Calculated properties

Task: estimate the r2SCAN result for Hf2Fe3Si4 in Cmce.
Answer: elastic stiffness constant C11 339 GPa, elastic stiffness constant C12 124 GPa, elastic stiffness constant C13 117 GPa, elastic stiffness constant C22 299 GPa, elastic stiffness constant C23 89.1 GPa and elastic stiffness constant C33 338 GPa

Q: What does r2SCAN give for hexagonal CaPt₂Si (calcium platinum silicide) in P6₂22, #180?
A: The elastic stiffness constant C11 is 173 GPa, the elastic stiffness constant C12 is 106 GPa, the elastic stiffness constant C13 is 119 GPa, the elastic stiffness constant C33 is 155 GPa and the elastic stiffness constant C44 is 57.9 GPa.

Q: What does r2SCAN+rVV10 give for Zn2Sn2SbAs3 in C2?
A: The elastic stiffness constant C46 is 0.0 GPa.

Task: estimate the r2SCAN+rVV10 result for trigonal BaSrAu₂Sb₂ (barium strontium gold antimonide) in P-3m1, #164.
Answer: elastic stiffness constant C11 131 GPa, elastic stiffness constant C12 53.7 GPa, elastic stiffness constant C13 25.6 GPa, elastic stiffness constant C33 66.2 GPa, elastic stiffness constant C44 28.1 GPa and elastic stiffness constant C14 4.1 GPa

Q: What does r2SCAN+rVV10 give for orthorhombic In₄SnTe₇ (indium tin telluride) in Pmn2₁, #31?
A: The elastic stiffness constant C11 is 34.3 GPa, the elastic stiffness constant C12 is 13.2 GPa, the elastic stiffness constant C13 is 7.3 GPa, the elastic stiffness constant C22 is 32.6 GPa, the elastic stiffness constant C23 is 4.9 GPa and the elastic stiffness constant C33 is 44.8 GPa.

Task: estimate the r2SCAN result for Nb3Pt4Al2 in C2/m.
Answer: elastic stiffness constant C11 311 GPa, elastic stiffness constant C12 161 GPa, elastic stiffness constant C13 190 GPa, elastic stiffness constant C22 379 GPa, elastic stiffness constant C23 146 GPa and elastic stiffness constant C33 324 GPa

Q: What does r2SCAN give for orthorhombic ordered Mg₀.₇₅Cd₀.₂₅O in Cmmm, #65?
A: The elastic stiffness constant C11 is 305 GPa, the elastic stiffness constant C12 is 106 GPa, the elastic stiffness constant C13 is 72.9 GPa, the elastic stiffness constant C22 is 270 GPa, the elastic stiffness constant C23 is 101 GPa and the elastic stiffness constant C33 is 298 GPa.

Task: estimate the r2SCAN result for monoclinic BaNiSn intermetallic in C2/m, #12.
Answer: elastic stiffness constant C46 5.9 GPa

Task: estimate the r2SCAN result for monoclinic Mo₂P (molybdenum phosphide) in P2₁/m, #11.
Answer: elastic stiffness constant C44 136 GPa, elastic stiffness constant C55 154 GPa, elastic stiffness constant C66 119 GPa, elastic stiffness constant C15 -38.7 GPa, elastic stiffness constant C25 -21.1 GPa and elastic stiffness constant C35 34.5 GPa

Q: What does r2SCAN give for monoclinic BiVO₄ (bismuth vanadium oxide) in C2, #5?
A: The elastic stiffness constant C44 is 16.4 GPa, the elastic stiffness constant C55 is 57.7 GPa, the elastic stiffness constant C66 is 13.9 GPa, the elastic stiffness constant C15 is 18.0 GPa, the elastic stiffness constant C25 is -16.4 GPa and the elastic stiffness constant C35 is 19.0 GPa.

Task: estimate the r2SCAN result for Y5Al2Sb in I4/mcm.
Answer: elastic stiffness constant C11 115 GPa, elastic stiffness constant C12 24.2 GPa, elastic stiffness constant C13 52.4 GPa, elastic stiffness constant C33 55.9 GPa, elastic stiffness constant C44 42.7 GPa and elastic stiffness constant C66 31.1 GPa

Task: estimate the r2SCAN+rVV10 result for orthorhombic CH₁₀AlFN₂O₆P₂ in Cmcm, #63.
Answer: elastic stiffness constant C11 105 GPa, elastic stiffness constant C12 35.6 GPa, elastic stiffness constant C13 38.0 GPa, elastic stiffness constant C22 30.1 GPa, elastic stiffness constant C23 17.6 GPa and elastic stiffness constant C33 114 GPa

Task: estimate the r2SCAN result for orthorhombic Ba₄InNbO₈ (barium indium niobium oxide) in Cmmm, #65.
Answer: elastic stiffness constant C44 43.0 GPa, elastic stiffness constant C55 64.6 GPa and elastic stiffness constant C66 45.1 GPa

Task: estimate the r2SCAN result for Sc4ZrP5 in Immm.
Answer: elastic stiffness constant C44 62.0 GPa, elastic stiffness constant C55 105 GPa and elastic stiffness constant C66 61.9 GPa

Q: What does r2SCAN give for Ni2PdSe4 in P-1?
A: The elastic stiffness constant C45 is -1.9 GPa, the elastic stiffness constant C46 is 1.5 GPa and the elastic stiffness constant C56 is -1.8 GPa.

Q: What does r2SCAN give for orthorhombic Fe₃Rh₂Ir₃ intermetallic in Pmmm, #47?
A: The elastic stiffness constant C44 is 168 GPa, the elastic stiffness constant C55 is 168 GPa and the elastic stiffness constant C66 is 178 GPa.